{"formula": "SnZnScMg", "sg": "F-43m", "xc": "r²SCAN", "lowest optical phonon at the zone centre (negative if imaginary) [cm⁻¹]": 113.0}